When tantalum vanadium nitride (Ta₂VN₃) (P-6, #174) is calculated with GGA-PBEsol, the unit cell volume (Z = 1) is 63.27 Å³ and the volume per atom is 10.54 Å³.
We ran PBE+D3(BJ) on YCl3 (C2/m) and found that its unit cell volume is 479.3 Å³, its number of atoms in the cell is 16 and its volume per atom is 29.96 Å³.
When intermetallic V₆CoRh (Pm-3, #200) is calculated with GGA-PBEsol, the unit cell volume (Z = 1) is 101.0 Å³.
When C₆H₄ClNO₃ (P2₁/c, #14) is calculated with r²SCAN+rVV10, the volume of the conventional unit cell is 625.8 Å³ and the number of formula units Z is 4.
When BaGeF6 (R-3m) is calculated with r²SCAN, the unit cell volume (hexagonal axes) is 340.8 Å³ and the number of formula units Z is 3.
We ran r²SCAN+U+rVV10 on CoSbO₂(PO₄) (Fddd, #70) and found that its cell volume V (Z = 16) is 1643 Å³.
We ran r²SCAN on Nd₂TiO₂Se₃ (C2/m, #12) and found that its cell volume is 340.3 Å³, its number of atoms in the cell is 16 and its volume per atom is 21.27 Å³.
We ran rev-vdW-DF2 on zinc telluride (P4₂/mnm, #136) and found that its volume of the unit cell (Z = 4) is 249.1 Å³ and its volume per atom is 31.13 Å³.